DFT results

| compound | symmetry | system | functional | formation energy per atom [eV per atom] |
|---|---|---|---|---|
| Sr16OsW7O40 | P1 | - | r2SCANh | -2.85 |
| Sr3V2O8 | R-3 | ISPIN = 1 | r2SCAN+rVV10 | -3.18 |